We ran r2SCAN+U on PtCuO2 (space group Pmna) (temperature: 300) and found that its 4-phonon to total scattering rate ratio τ_4ph⁻¹/τ_tot⁻¹ for heat-carrying modes (phonon BTE, r2SCAN+U, 300 K) is 14.3 %, its phonon mean free path at 50% cumulative lattice thermal conductivity at 300 K (BTE, r2SCAN+U) is 193.4 nm and its r2SCAN+U isotope effect P = κ_pure/κ_nat − 1 on the lattice thermal conductivity at 300 K is 2.3 %. When SnPd5Se2 (space group I4/mmm) (under biaxial strain of +1.5% in the (001) plane) is calculated with r2SCAN+D3(BJ), the min. optical phonon freq. at Γ (imag. as negative) is 68.71 cm^-1. When SnPt3La2 (space group P63/mmc) is calculated with r2SCAN, the EFG V_zz (La) is -4.03 ×10²¹ V/m², the lanthanum electric field gradient (EFG) asymmetry parameter is 0.00, the absolute value of eQV_zz/h at the lanthanum nucleus is 20.1 MHz, the highest-frequency La NQR line is 4.30 MHz, the EFG V_zz (Sn) is 11.3 ×10²¹ V/m² and the tin electric field gradient (EFG) asymmetry parameter is 0.00. We ran PBEsol on the point defect V_Zn⁰ in ZnHgSTe (space group I212121) (relative to the pure elements, supercell of 32 atoms) and found that its ΔE_f is 2.1 eV. When Ba2MgMo4O10(SeO3)4 (space group P1) is calculated with r2SCAN+U, the total magnetic moment per atom is 0.1 μ_B/atom. When BiAuRb2 (space group Cmcm) is calculated with HSE06, the theoretical electronic band gap is 1.5 eV. When CuLaBaTeSe2 (space group Cmcm) is calculated with r2SCAN with spin–orbit coupling (remark: The undoped crystal's own electrons and holes change the coefficient by 10 μV/K or more up to 10¹⁸ per cm³ at 900 K, and the second set's often at heavier doping and lower temperature too. Those values hang on the gap, and on giving electrons and holes the same relaxation time. r2SCAN usually makes a gap too narrow. HSE06 gives these bands a gap of 1.56 eV), the undoped a-axis Seebeck coefficient at 600 K is -125 uV/K, the undoped a-axis Seebeck coefficient at 900 K is -182 uV/K, the thermopower S (undoped, b direction, 600 K) is -764 uV/K, the thermopower S (undoped, b direction, 900 K) is -596 uV/K, the intrinsic Seebeck coefficient along the c axis at 600 K is -139 uV/K and the intrinsic Seebeck coefficient along the c axis at 900 K is -193 uV/K. When the random-alloy phase of W0.375Mo0.625O3 (space group P21/c) is calculated with HSE06, the theoretical electronic band gap is 2.8 eV. We ran r2SCAN+rVV10 on ScPdKCl6 (space group P312) and found that its valence-band separation E_v1 − E_v2 within the VBM spin channel is 0.00 eV. We ran HSE06 on the point defect As_In in InAsS3 (space group Pnma) (remark: further charges may be stable) and found that its ε(2+/+) − E_v is 0.16 eV, its E_c − ε(2+/+) is 1.50 eV, its ε(+/0) − E_v is 0.51 eV and its E_c − ε(+/0) is 1.15 eV. When W2Nb3TaC3 (space group P3m1) is calculated with PBEsol, the bulk modulus B_0 is 271 GPa. When a (0001) slab of rhombohedral AlLiK2F6 (space group R-3m) (terminated by half a layer of Li over K, from the bulk band edges) is calculated with HSE06, the valence band maximum below the vacuum level is 8.4 eV. When holes in AgSc(CO3)2 (space group C2/c) is calculated with r2SCAN with spin–orbit coupling (remark: The holes are so heavy that they may hop rather than move in bands, which the calculation assumes), the Seebeck coefficient (1e+18 cm⁻³ doping, 900 K) is 844 uV/K, the Seebeck coefficient (1e+19 cm⁻³ doping, 900 K) is 645 uV/K, the Seebeck coefficient (1e+20 cm⁻³ doping, 900 K) is 447 uV/K and the Seebeck coefficient (1e+21 cm⁻³ doping, 900 K) is 246 uV/K. When FeB2 (space group Pnma) (temperature: 900, doping: 20) is calculated with r2SCAN, the p-type Fermi surface complexity factor N_v*K* at 10²⁰ cm⁻³ and 900 K is 1.8, the maximum p-type power factor at 900 K (τ = 10 fs) is 55.0 μW/(cm K²), the (S²σ)_max for hole doping along the highest-PF axis (CRTA, τ = 10 fs, T = 900 K) is 69.2 μW/(cm K²), the thermoelectric power factor (PF) anisotropy ratio, best/worst axis, with hole doping optimised for the best axis (T = 900 K) is 2.2 and the two-signed Seebeck coefficient at 900 K is 0.0 uV/K. When Ba2Ir3PtSb4 (space group P-4m2) is calculated with r2SCAN, the imaginary part of the interband dielectric function at 0.5 eV is 44, the imaginary part of the interband dielectric function at 0.75 eV is 46, the imaginary part of the interband dielectric function at 1 eV is 29, the imaginary part of the interband dielectric function at 1.25 eV is 23, the imaginary part of the interband dielectric function at 1.5 eV is 16 and the imaginary part of the interband dielectric function at 2 eV is 9.0. We ran r2SCAN+D3(BJ) on Pd2GeO6 (space group C2/m) and found that its formation energy is -0.9 eV/atom. When Cs3RbSe2 (space group P-4m2) is calculated with LDA (remark: without LO-TO splitting), the highest optical phonon frequency at Γ is 115 cm^-1. When UPtNi2O8 (space group Cmmm) is calculated with r2SCAN+U, the on-site magnetic moment m_Ni is 1.58 μ_B, the on-site magnetic moment m_Pt is 0.11 μ_B and the on-site magnetic moment m_U is 0.07 μ_B. We ran r2SCAN on MnSmSi2 (space group Cmcm) and found that its bulk modulus B_0 is 89 GPa. When interstitial Co in alpha-GeTe (space group R3m) is calculated with r2SCAN+rVV10 with HSE06 band edges, the zero-phonon line energy E_ZPL for capture of a hole by the defect with charge 0 is 0.46 eV and the Franck–Condon shift for hole capture at charge 0 is 0.30 eV. When Sc3O4 (space group Cmcm) is calculated with r2SCAN, the total magnetic moment per atom is 0.0 μ_B/atom. When Pt3Sn(111) on TiO2(101) (anatase structure) is calculated with r2SCAN+rVV10 (remark: this method failed a lab check: a work of adhesion's change between two substrates), the separation work is 0.87 J m-2, the metal–substrate work of adhesion W_a (not exceeding 2σ_metal) is 0.87 J m-2 and the equilibrium contact angle is 119 degrees. We ran r2SCAN on the (331) surface of Fe2MnSi (space group Fm-3m) and found that its surface formation energy is 2.5 J m-2. When HgCs2Br (space group Cmcm) is calculated with r2SCAN+rVV10, the ⟨q_Bader⟩(Cs) is 0.73 e, the ⟨q_Bader⟩(Hg) is -0.61 e and the ⟨q_Bader⟩(Br) is -0.85 e. We ran r2SCAN on LaNbSi3 (space group P63/mmc) and found that its mean Bader basin volume V_Bader of La is 20.7 Å^3, its mean Bader basin volume V_Bader of Nb is 15.9 Å^3 and its mean Bader basin volume V_Bader of Si is 20.4 Å^3. When a (001) slab of ZnBa2O3 (space group C2/c) (terminated by O over Ba) is calculated with r2SCAN, the vertical relaxation of surface oxygen (negative towards the centre of the slab) is -0.20 Å. We ran r2SCAN+rVV10 on GaBa2GeAs (space group P21/m) and found that its stiffness matrix element C46 is -4.6 GPa. We ran r2SCAN+U on Am3Mn4LaO12 (space group Pm) and found that its number of 6d electrons per americium atom in filled states is 1.2, its mean energy of the filled americium 6d states measured from the Fermi level is -4.62 eV, its number of 5f electrons per americium atom in filled states is 6.2, its mean energy of the filled americium 5f states measured from the Fermi level is -0.80 eV, its number of 2p electrons per oxygen atom in filled states is 4.9 and its mean energy of the filled oxygen 2p states measured from the Fermi level is -4.06 eV. We ran optB86b-vdW on InBiSb2Te6 (space group Cm) and found that its theoretical minimum direct energy gap is 0.598 eV. When C10H14O5 (space group P-1) is calculated with r2SCAN+rVV10, the formation energy is -0.3 eV/atom. When a (0001) slab of Tl2PbSe2O8 (space group R-3m) (terminated by Tl over 3 O) is calculated with r2SCAN+rVV10, the vertical relaxation of surface thallium (negative towards the centre of the slab) is -0.11 Å. We ran r2SCAN+rVV10 on GaGeCl (space group Cmcm) and found that its volume per atom is 24 A^3/atom.